First-principles data

* iridium rhodium germanide IrRhGe₂ in P2₁/c, No. 14, 2 + 2 superlattice: GGA-PBEsol electronic density of states near the Fermi level (within about 0.4 eV) 0.501 states/eV per atom
* barium platinum bismuth oxide BaPtBiO₆ in P312, No. 149, neutral oxygen vacancy defect (VO), 27-atom cell: optB86b-vdW electronic density of states near the Fermi level (within about 0.4 eV) 0.525 states/eV per atom
* intermetallic Mg₂AuZn₃ in R-3m, No. 166, copper on the magnesium site (CuMg), 1 in 8: GGA-PBEsol (remark: doubtful) electronic density of states near the Fermi level (within about 0.4 eV) 0.225 states/eV per atom
* SrLaPt2P2 in P-3m1: r²SCAN electronic density of states near the Fermi level (within about 0.4 eV) 0.285 states/eV per atom
* barium lanthanum iron oxide Ba₂LaFe₃O₉ in P-3m1, No. 164, neutral iron vacancy defect (VFe) (site 1 of 2), 45-atom cell: r²SCAN electronic density of states near the Fermi level (within about 0.4 eV) 0.112 states/eV per atom, DOS spin polarization near EF 40.54 %, total magnetization of the cell 31 Bohr magnetons, maximum spin magnetic moment on a single atom 3.488 Bohr magnetons
* Nb2MoSe2Te4 in P3m1, S substituting for Te (site 3 of 4), 1 in 16: rVV10 (remark: doubtful: the cells may differ in a second way, such as a distortion that only some of them made, so their differences needn't come from the stated change) electronic density of states near the Fermi level (within about 0.4 eV) 0.642 states/eV per atom
* intermetallic NbW₂Al in P4/mmm, No. 123: mBEEF electronic density of states near the Fermi level (within about 0.4 eV) 0.736 states/eV per atom
* intermetallic ZrTaIr₂ in P4/mmm, No. 123: HSEsol electronic density of states near the Fermi level (within about 0.4 eV) 0.517 states/eV per atom
* scandium palladium antimonide ScPd₆Sb in P4/mmm, No. 123, neutral interstitial oxygen (Oᵢ), 32-atom cell: N12 electronic density of states near the Fermi level (within about 0.4 eV) 0.436 states/eV per atom
* Ir₂SbAsTe₂ in Pm, No. 6: rev-vdW-DF2 electronic density of states near the Fermi level (within about 0.4 eV) 0.114 states/eV per atom
* TaV5Nb in P-1: LDA electronic density of states near the Fermi level (within about 0.4 eV) 1.515 states/eV per atom
* intermetallic ZrTiPd₁₄ in P4/mmm, No. 123: optB88-vdW electronic density of states near the Fermi level (within about 0.4 eV) 0.973 states/eV per atom
* intermetallic MnAu₈Cu₂ in C2/m, No. 12, -0.75% biaxial strain in the (100) plane: r²SCAN electronic density of states near the Fermi level (within about 0.4 eV) 0.286 states/eV per atom, DOS spin polarization near EF -4.11 %, maximum spin magnetic moment on a single atom 4.373 Bohr magnetons, strain-induced change in total energy 0.648 meV atom⁻¹, average in-plane stress (tensile positive) -0.807 GPa
* hafnium zirconium chromium nitride HfZr₂Cr₂N₅ in C2/m, No. 12, neutral zirconium vacancy defect (VZr), 30-atom cell: r²SCAN-L electronic density of states near the Fermi level (within about 0.4 eV) 0.253 states/eV per atom, DOS spin polarization near EF -9.59 %, total magnetization of the cell 14.95 Bohr magnetons, maximum spin magnetic moment on a single atom 2.609 Bohr magnetons
* tantalum niobium tungsten selenide TaNbW₂Se₈ in P3m1, No. 156: r²SCAN electronic density of states near the Fermi level (within about 0.4 eV) 0.360 states/eV per atom
* rhombohedral barium bismuthate, palladium on the bismuth site (PdBi) (site 2 of 2), 1 in 8: GGA-PBEsol electronic density of states near the Fermi level (within about 0.4 eV) 0.079 states/eV per atom
* In₅AlN₄P₂ in R3, No. 146: GGA-PBEsol electronic density of states near the Fermi level (within about 0.4 eV) 0.107 states/eV per atom
* intermetallic Mg₃La₄Zn in P4/mmm, No. 123, neutral magnesium vacancy defect (VMg) (8-fold site), 32-atom cell: LDA electronic density of states near the Fermi level (within about 0.4 eV) 1.053 states/eV per atom
* intermetallic Ca₆AgAuSn₄ in I4/mmm, No. 139: HSEsol electronic density of states near the Fermi level (within about 0.4 eV) 0.386 states/eV per atom
* Ag₃SF₂ in C2/m, No. 12: r²SCAN-L electronic density of states near the Fermi level (within about 0.4 eV) 0.268 states/eV per atom
* intermetallic PdPtIn₂ in Immm, No. 71: GGA-PBEsol electronic density of states near the Fermi level (within about 0.4 eV) 0.351 states/eV per atom
* A15 V₃Ni: LDA electronic density of states near the Fermi level (within about 0.4 eV) 1.361 states/eV per atom
* Ca3MgPd8 in R3m, Hf substituting for Ca (next to 3 Ca, 1 Mg and 12 Pd), 1 in 12: r²SCAN electronic density of states near the Fermi level (within about 0.4 eV) 0.556 states/eV per atom
* Hf2MnNi2 in Immm: r²SCAN electronic density of states near the Fermi level (within about 0.4 eV) 0.818 states/eV per atom, DOS spin polarization near EF -12.61 %, maximum spin magnetic moment on a single atom 3.544 Bohr magnetons
* intermetallic RhAuCu₁₄ in Amm2, No. 38, neutral copper vacancy defect (VCu) (site 7 of 7), 48-atom cell: r²SCAN+SOC electronic density of states near the Fermi level (within about 0.4 eV) 0.378 states/eV per atom
* Ti3V3MoCo in R3: HSE electronic density of states near the Fermi level (within about 0.4 eV) 0.714 states/eV per atom
* antimony arsenide in Imm2, No. 44: TM (remark: doubtful) electronic density of states near the Fermi level (within about 0.4 eV) 0.140 states/eV per atom
* OsSb₆O₁₂ in R-3, No. 148, on the lattice of OsBi6O12: rev-vdW-DF2 electronic density of states near the Fermi level (within about 0.4 eV) 0.327 states/eV per atom
* NiAs-type SnCu in P63/mmc, Pt substituting for Cu, 1 in 16: HISS electronic density of states near the Fermi level (within about 0.4 eV) 0.251 states/eV per atom
* rock-salt SnSb in Fm-3m: r²SCAN+rVV10 electronic density of states near the Fermi level (within about 0.4 eV) 0.386 states/eV per atom
* titanium indium nitride Ti₂InN in R-3m, No. 166, aluminum on the indium site (AlIn), 1 in 7: HSEsol electronic density of states near the Fermi level (within about 0.4 eV) 0.347 states/eV per atom
* Ti3S in Cmcm, P substituting for S, 1 in 6: optB86b-vdW electronic density of states near the Fermi level (within about 0.4 eV) 0.851 states/eV per atom